First-principles data

LaUSe4 (C2/m) | r2SCAN+rVV10 shifted to the HSE06 gap | calculated blueshift of the absorption onset from the bandgap: 0.13 eV | direct absorption onset at α = 10 μm⁻¹: 2.21 eV | direct-transition absorption coefficient α(589 nm): 7.0 per μm | limiting efficiency of a 0.5-micrometre-thick solar cell based on the direct absorption spectrum: 24.2 %
Tl2CrTi2S6 (P-1) | r2SCAN shifted to the HSE06 gap | calculated blueshift of the absorption onset from the bandgap: 0.05 eV | direct absorption onset at α = 10 μm⁻¹: 1.70 eV | limiting efficiency of a 0.5-micrometre-thick solar cell based on the direct absorption spectrum: 30.3 %